Formula & Symmetry & System & Functional & Average isomer shift relative to CaSnO$_{3}$ or SnO$_{2}$ [mm/s] \\
\hline
YTaNi2Sn2 & Pmn21 & 119Sn Mössbauer spectrum & r2SCAN & 1.54 \\